Q: What does r²SCAN with HSE06 band edges give for interstitial Ca in Ca3Al2O6 (space group I4/mmm) (in the growth that favours it most) (remark: further charges may be stable)?
A: The energy of formation for net charge 0 with the electron chemical potential at the VBM is 5.59 eV.

Task: estimate the HISS result for the (11-20) surface plane of C2 Ge1 In1 Mo4 (space group P-6m2) (7.8 Å thick layer).
Answer: work function φ 4.17 eV